DFT-HSE06 gives AgPd2Zn (Fm-3m) (started as Fm-3m) a ν (Hill average) of 0.392.